DFT-r2SCAN run on Ba2MnTiO6 [R3m] finished: shear modulus = 72 GPa, Young's modulus = 183 GPa
r2SCAN+rVV10 run on C13H19NO3 [P21] finished: shear modulus = 7.7 GPa, Young's modulus = 19.6 GPa, Poisson ratio = 0.27, density = 1.38 g/cm³, hydrostatic bulk modulus = 13.6 GPa, universal anisotropy index = 0.98
DFT-r2SCAN run on LaAlSn [P3m1] finished: shear modulus = 40.4 GPa, Young's modulus = 98.8 GPa, Poisson ratio = 0.22, density = 5.79 g/cm³, hydrostatic bulk modulus = 54.9 GPa, universal anisotropy index = 1.2
DFT-r2SCAN run on Ga2AuRh4Cr [No. 123] finished: shear modulus = 76.4 GPa, Young's modulus = 204 GPa, Poisson ratio = 0.34, density = 11.8 g/cm³, hydrostatic bulk modulus = 206 GPa, universal anisotropy index = 1.1
DFT-r2SCAN run on InSrBaSbO6 [No. 216] finished: shear modulus = 87.6 GPa, Young's modulus = 221 GPa, Poisson ratio = 0.26, density = 6.67 g/cm³, hydrostatic bulk modulus = 153 GPa, universal anisotropy index = 0.03
DFT-r2SCAN run on InCuPdBa [No. 160] finished: shear modulus = 19.3 GPa, Young's modulus = 51.4 GPa, Poisson ratio = 0.33, density = 6.80 g/cm³, hydrostatic bulk modulus = 48.5 GPa, universal anisotropy index = 1.5
r2SCAN+U run on Ni5CrP6O24 [No. 146] finished: shear modulus = 50.7 GPa, Young's modulus = 132 GPa, Poisson ratio = 0.30, density = 3.62 g/cm³, hydrostatic bulk modulus = 110 GPa, universal anisotropy index = 0.07
DFT-r2SCAN run on Zr2ZnN [R-3m] finished: shear modulus = 74.5 GPa, Young's modulus = 189 GPa, Poisson ratio = 0.27, density = 6.76 g/cm³, hydrostatic bulk modulus = 135 GPa, universal anisotropy index = 1.8